Calculated properties

When Au1 Rb1 S1 [Cmcm, orthorhombic] is calculated with r2SCAN+D3(BJ), the relative permittivity εr (electronic contribution, averaged over directions) is 4.313 and the directionally averaged long-wavelength refractive index is 2.077.